Crystal  Symmetry  Case  Theory  Remark  Result  measured
Sn4Sc4Ba5NaK  I4mm  -  r²SCAN+rVV10  -  ΔEf -0.55 eV/atom  -
Pt4Pd2La2Si  I4/mmm  -  r2SCAN  -  Pd quadrupolar coupling constant CQ (absolute value) 107 MHz; highest zero-field quadrupole resonance frequency of the Pd nuclei 32.0 MHz; Vzz at the Si nucleus 1.78 ×10²¹ V/m²; silicon electric field gradient (EFG) asymmetry parameter 0.00  -
MnY4OSe6  P63mc  -  r2SCAN  -  theoretical electronic band gap 1.97 eV  -
TiNbP3O12  R3c  conduction-band electrons  HSE06 + spin-orbit coupling  The electrons are so heavy that they may hop rather than move in bands, which the calculation assumes  (S²σ/τ)_max at T = 300 K 8.0 ×10¹⁰ W/(m K² s); (S²σ/τ)_max at T = 600 K 9.3 ×10¹⁰ W/(m K² s); (S²σ/τ)_max at T = 900 K 9.4 ×10¹⁰ W/(m K² s)  -
tetragonal PbTiO3  P4mm  -  r2SCAN  signs depend on the cell's orientation  piezoelectric charge coefficient d15 61.0 pC/N; piezoelectric charge coefficient d31 -16.6 pC/N; piezoelectric charge coefficient d33 105 pC/N  piezoelectric coefficient d15 65 pC/N (tetragonal perovskite), piezoelectric coefficient d31 -25 pC/N (tetragonal perovskite, single crystal, 298 K), piezoelectric coefficient d33 117 pC/N (tetragonal perovskite, single crystal, 298 K)
ZrGeO4  I-4m2  using the ZrSnO4 cell parameters  HSE06  -  theoretical electronic band gap 3.82 eV  -
ZrSc2Na3S6  C2/m  -  r2SCAN  -  ΔEf -1.91 eV/atom  -
Cu2Pd2As  C2/c  -  r2SCAN  -  imaginary part of the interband dielectric function at 3 eV 11; imaginary part of the interband dielectric function at 5 eV 6.6  -